{"formula": "SnPt3S8", "sg": "C2/m", "xc": "r2SCAN+rVV10", "volume of the unit cell [Å³]": 478.7, "number of formula units Z": 2}
{"formula": "Pt2InBi", "sg": "P-6m2", "xc": "r2SCAN meta-GGA", "volume of the unit cell [Å³]": 86.20, "number of formula units Z": 1}
{"formula": "HfVSi2O7", "sg": "C2", "xc": "r2SCAN meta-GGA", "volume of the unit cell (Z = 2) [Å³]": 255.6}
{"formula": "SrCa4O5", "sg": "R-3m", "xc": "r2SCAN meta-GGA", "volume of the unit cell (hexagonal axes, 30 atoms) [Å³]": 432.9}
{"formula": "PtPd3Si4", "sg": "P4mm", "xc": "DFT (PBE)", "volume of the unit cell [Å³]": 116.6, "number of formula units Z": 1}
{"formula": "Mo2S3", "sg": "P21/m, no. 11", "xc": "r2SCAN meta-GGA", "volume of the unit cell [Å³]": 167.0, "number of atoms in the cell": 10}
{"formula": "Zr2NiP", "sg": "P21/m, no. 11", "xc": "MACE-MPA-0 (machine-learned potential)", "volume of the unit cell [Å³]": 133.0, "number of formula units Z": 2}
{"formula": "Be2Zn2Te3Se", "sg": "Pm", "xc": "DFT (PBEsol)", "volume of the unit cell (8 atoms) [Å³]": 187.5, "volume per atom [Å³]": 23.44}
{"formula": "In2Al5Sb7", "sg": "R3m", "xc": "r2SCAN+D4", "volume of the unit cell (hexagonal axes) [Å³]": 1289, "number of formula units Z": 3, "volume per atom [Å³]": 30.69}
{"formula": "Mg4SeTe3", "sg": "Pmm2, no. 25", "xc": "PBEsol+D3(BJ)", "volume of the unit cell [Å³]": 242.0, "number of atoms in the cell": 8}
{"formula": "Cu2HgS2", "sg": "C2, no. 5", "xc": "r2SCAN meta-GGA", "volume of the unit cell [Å³]": 394.8, "number of formula units Z": 4}
{"formula": "Ag2HgSiSe4", "sg": "I-42m, no. 121", "xc": "HSE06 hybrid DFT", "volume of the unit cell (Z = 2) [Å³]": 416.2, "volume per atom [Å³]": 26.01}
{"formula": "A15 Ti3Ir", "xc": "revPBE+D3", "volume of the unit cell (Z = 2) [Å³]": 118.6, "volume per atom [Å³]": 14.82}
{"formula": "Y2Sc2GeBiTe2", "sg": "P2/m, no. 10", "xc": "DFT (PBEsol)", "volume of the unit cell (8 atoms) [Å³]": 209.7}
{"formula": "Sc3Se2S", "sg": "Cmcm, no. 63", "xc": "r2SCAN meta-GGA", "volume of the unit cell [Å³]": 474.3, "number of formula units Z": 4}
{"formula": "CdSc2Si2O8", "sg": "P-3c1", "xc": "MACE-MPA-0 (machine-learned potential)", "volume of the unit cell [Å³]": 381.5, "number of formula units Z": 2}
{"formula": "gamma TiAl", "xc": "DFT-LDA", "volume of the unit cell (2 atoms) [Å³]": 30.60}
{"formula": "BaCuSb", "sg": "P63/mmc, no. 194", "xc": "r2SCAN+rVV10", "volume of the unit cell [Å³]": 172.2, "number of formula units Z": 2}
{"formula": "Ba2TaSnO6", "sg": "P4/mmm, no. 123", "xc": "DFT (PBEsol)", "volume of the unit cell [Å³]": 145.1, "number of atoms in the cell": 10}
{"formula": "CsTaN2", "sg": "I-42d, no. 122", "xc": "r2SCANh", "volume of the unit cell (16 atoms) [Å³]": 338.7}
{"formula": "Fe4Pd3Pt2", "sg": "Imm2", "xc": "EAM (force field)", "volume of the unit cell [Å³]": 236.7, "number of formula units Z": 2}
{"formula": "Ga2PAs", "sg": "P3m1, no. 156", "xc": "DFT (PBEsol)", "volume of the unit cell (4 atoms) [Å³]": 87.10}
{"formula": "La5YO9", "sg": "R3, no. 146", "xc": "SevenNet-l3i5+D3(BJ) (machine-learned potential)", "volume of the unit cell (hexagonal axes) [Å³]": 709.8, "number of formula units Z": 3}
{"formula": "MgZnTe2", "sg": "P-4m2, no. 115", "xc": "DFT (PBEsol)", "volume of the unit cell [Å³]": 122.3, "number of atoms in the cell": 4}
{"formula": "Ni3Sn", "sg": "Pmmn, no. 59", "xc": "BLYP", "volume of the unit cell (8 atoms) [Å³]": 110.0}
{"formula": "La2Ni2Ga3", "sg": "C2/m, no. 12", "xc": "r2SCAN meta-GGA", "volume of the unit cell [Å³]": 270.2, "number of atoms in the cell": 14, "volume per atom [Å³]": 19.30}
{"formula": "ZrSiO4", "sg": "Cmmm", "xc": "PET-OMAD-S (machine-learned potential)", "volume of the unit cell (Z = 2) [Å³]": 123.2, "volume per atom [Å³]": 10.27}
{"formula": "GaAl", "sg": "Cmmm, no. 65", "xc": "PET-MAD-S 1.6 (machine-learned potential)", "volume of the unit cell [Å³]": 263.7, "number of formula units Z": 8}
{"formula": "TaW2", "sg": "I4/mmm, no. 139", "xc": "EAM (force field)", "volume of the unit cell [Å³]": 98.65, "number of formula units Z": 2, "volume per atom [Å³]": 16.44}
{"formula": "GaV3O8", "sg": "Cm, no. 8", "xc": "PBE0", "volume of the unit cell (24 atoms) [Å³]": 271.9}
{"formula": "CuAu-type InGaP2", "xc": "RPBE", "volume of the unit cell [Å³]": 97.42, "number of formula units Z": 1}
{"formula": "Mg3NbN3", "sg": "Cmcm, no. 63", "xc": "DFT (PBEsol)", "volume of the unit cell [Å³]": 362.7, "number of formula units Z": 4}